With AM05, we obtain for triclinic BaCu2GeS3Se [No. 1] (remark: doubtful: it includes the strain energy of another functional's geometry) a ΔHf of -0.72 eV atom⁻¹. With optPBE-vdW, we obtain for orthorhombic Ta6CAs5 [No. 38] a ΔHf of 0.06 eV atom⁻¹. With HSE06, we obtain for cubic antiperovskite Ca3GeO [No. 221] a ΔHf of -1.61 eV atom⁻¹. With r²SCAN+rVV10, we obtain for orthorhombic Pd6Ge2Te [No. 62] a ΔHf of -0.40 eV atom⁻¹. With r2SCAN, we obtain for hexagonal MnZn2 [No. 189] a ΔHf of -0.10 eV atom⁻¹. With MS-B86bl, we obtain for orthorhombic Ca4Pt4AlCd [No. 47] (remark: doubtful: it includes the strain energy of another functional's geometry) a ΔHf of -0.82 eV atom⁻¹. With r2SCAN, we obtain for hexagonal Zr3BN5 [No. 189] a ΔHf of -1.43 eV atom⁻¹. With r2SCAN, we obtain for rhombohedral CsNaGa2H8 [No. 148] a ΔHf of -0.22 eV atom⁻¹.